BeZn3S2Se2 (space group Amm2); PBEsol+U; cell volume V 300.9 Å³; number of formula units Z 2
SnGeSe2 (space group No. 36); GGA-PBE; cell volume V 423.7 Å³; number of atoms in the cell 16
Ba3CaRu2O9 (barium calcium ruthenium oxide) (space group No. 164); MACE-MPA-0 (machine-learned potential); cell volume V (15 atoms) 218.2 Å³
B1-molybdenum mononitride (space group No. 225); PET-MAD-S 1.6 (machine-learned potential); cell volume V (Z = 4) 81.18 Å³
M-type LuTaO4 (space group C2/c); r²SCAN+SOC; cell volume V (Z = 4) 283.6 Å³
SrFe2(PO4)2·2H2O (space group No. 12); r²SCAN+U; cell volume V 379.6 Å³; number of atoms in the cell 38
TaSi (tantalum silicide) (space group No. 63); CHGNet 0.3.0 (machine-learned potential); cell volume V (Z = 4) 122.2 Å³
TeSe3 (space group No. 123); r²SCAN; cell volume V (4 atoms) 99.49 Å³
InBAsSb (space group No. 160); rev-vdW-DF2; cell volume V (hexagonal axes, Z = 3) 258.7 Å³; volume per atom 21.56 Å³
Ba2Sr2Bi2O (barium strontium bismuth oxide) (space group No. 139); r²SCAN; cell volume V (14 atoms) 492.8 Å³
B1 lead sulfide; LDA; cell volume V (Z = 4) 196.0 Å³
Ta3V5O20 (tantalum vanadium oxide) (space group No. 1); r²SCAN+U; cell volume V 390.6 Å³; number of atoms in the cell 28
Mg2Cd3Se5 (magnesium cadmium selenide) (space group No. 166); GGA-PBEsol; cell volume V (hexagonal axes) 647.5 Å³; number of formula units Z 3; volume per atom 21.58 Å³
In3AsSb2 (space group No. 156); GGA-PBEsol; cell volume V 195.0 Å³; number of atoms in the cell 6
In2GaAlN4 (indium gallium aluminum nitride) (space group No. 156); MACE-MPA-0 (machine-learned potential); cell volume V 216.9 Å³; number of formula units Z 2
intermetallic IrRh7 (space group No. 225); optB86b-vdW; cell volume V (Z = 4) 442.4 Å³